{"formula": "RaCuFeF7", "sg": "C2", "xc": "r²SCAN+U", "effective electron mass in the b direction [m0]": 26, "electron effective mass me* along the c direction [m0]": 30}
{"formula": "1T-TiS₂", "xc": "LDA (VWN)", "density of states within about 0.2 eV of the Fermi energy [states/eV per atom]": 0.185, "average electron speed at the Fermi level [10⁵ m/s]": 2.845}